## AgCs2I6Y (Fm-3m, no. 225)
r2SCAN+rVV10 results
distance to the next valence band: 0.00 eV

## ScZr4Pd5 (P4/mmm)
r2SCAN meta-GGA results
states at the Fermi level: 0.88 per eV per atom

## N2Se2Sr5 (C2/m, no. 12), (001) in-plane biaxial strain of -1.5%
r2SCAN meta-GGA results
mean electron effective mass: 0.29 electron masses

## Pd3Pt2Si4 (P3m1, no. 156)
r2SCAN+D3(BJ)-ATM+SOC results
density of states within about 0.2 eV of the Fermi level: 0.382 states/eV per atom